According to PBEsol+DMFT, BaRhGeSi2 (I4mm) has a γel of 4.880 mJ/(mol K²). At the PBEsol+DMFT level, WRu3 (P6_3/mmc) shows a γel of 11.600 mJ/(mol K²). According to PBEsol+DMFT, Os3Pd4 (C2/m) (on the lattice of Fe3Pd4) has a γel of 16.639 mJ/(mol K²). According to PBEsol+DMFT, V3AuN (Pm-3m) has a γel of 24.890 mJ/(mol K²). At the PBEsol+DMFT level, Pt7Pd (Fm-3m) shows a γel of 32.952 mJ/(mol K²). According to PBEsol+DMFT, ZrRuZn2 (P4/mmm) (in the ZrRuAu2 lattice) has a γel of 6.848 mJ/(mol K²). According to PBEsol+DMFT, TiW5 (P-3m1) has a γel of 6.414 mJ/(mol K²). At the PBEsol+DMFT level, Co4AlIn2Ge (Pmmm) shows a γel of 49.264 mJ/(mol K²). According to PBEsol+DMFT, Hf2ZrMoSe8 (C2/m) has a γel of 27.73 mJ/(mol K²). According to PBEsol+DMFT, Ti2AlAg (P4/mmm) has a γel of 18.252 mJ/(mol K²). According to PBEsol+DMFT, VC (P-6m2) has a γel of 7.314 mJ/(mol K²). Measurements on VC (Fm-3m) find a Sommerfeld coefficient of 3.14 mJ/(mol K²) (nearly stoichiometric, composition closest to 1:1). At the PBEsol+DMFT level, Cu3SeF8 (C222) shows a γel of 45.01 mJ/(mol K²). According to PBEsol+DMFT, RuFe3Zn4 (P4/mmm) (on the lattice of RuFe3Al4) has a γel of 169.20 mJ/(mol K²). According to PBEsol+DMFT, dicobalt boride (Co2B) (I4/mcm) (P = 7.5 GPa) has a γel of 31.38 mJ/(mol K²). In the lab, Co2B (I4/mcm) at ambient pressure shows a Sommerfeld coefficient of 13.401 mJ/(mol K²). At the PBEsol+DMFT level, Ir3RuO8 (Immm) (under uniaxial strain of +3% in the [100] direction, other dimensions fixed) shows a γel of 19.20 mJ/(mol K²). According to PBEsol+DMFT, RuIr2 (P-3m1) has a γel of 7.188 mJ/(mol K²).